Calculated properties

Formula  Space group  Method  Result
Ga2NP  R3m, no. 160  PBEsol  volume of the unit cell (hexagonal axes) 372.1 Å³; number of atoms in the cell 24; volume per atom 15.51 Å³
InGa2AsP2  I-4m2, no. 119  PET-MAD-S 1.6 (machine-learned potential)  volume of the unit cell 274.6 Å³; number of formula units Z 2; volume per atom 22.89 Å³
B2 ScRu  -  r2SCAN  volume of the unit cell (Z = 1) 32.74 Å³; volume per atom 16.37 Å³
Pd3Pb3Bi4  Fmmm  r2SCAN+rVV10  volume of the unit cell (160 atoms) 4126 Å³
ordered Si0.5Sn0.5  Fm-3m, no. 225  GFN1-xTB (tight binding)  volume of the unit cell (8 atoms) 157.1 Å³
Al3BiSb2O6  C2/m, no. 12  MACE-MPA-0 (machine-learned potential)  volume of the unit cell 321.1 Å³; number of atoms in the cell 24
BSb  F-43m  LDA  volume of the unit cell (8 atoms) 140.9 Å³; volume per atom 17.62 Å³
HfPtPd2  Cmcm, no. 63  r2SCAN  volume of the unit cell 254.4 Å³; number of formula units Z 4; volume per atom 15.90 Å³
Ca2NdNbO6  Pc  r2SCAN  volume of the unit cell 268.2 Å³; number of atoms in the cell 20; volume per atom 13.41 Å³
CdSnSiO5  C2/c, no. 15  r2SCAN+D3(BJ)-ATM  volume of the unit cell (32 atoms) 386.9 Å³
LiCu2VSe4  P-42m  HSE06  volume of the unit cell 197.3 Å³; number of atoms in the cell 8
Mo3Rh2Co  P-6m2, no. 187  MACE-MPA-0 (machine-learned potential)  volume of the unit cell (6 atoms) 85.67 Å³; volume per atom 14.28 Å³
Be3Mg  P-6m2  PBEsol  volume of the unit cell (4 atoms) 46.02 Å³
SnSi4C  P3m1, no. 156  PBEsol  volume of the unit cell 110.5 Å³; number of formula units Z 1
Zn7Se6Te  Imm2, no. 44  PET-OMAD-S (machine-learned potential)  volume of the unit cell 647.5 Å³; number of atoms in the cell 28
ScYN2  P4/mmm, no. 123  PBEsol  volume of the unit cell (4 atoms) 51.38 Å³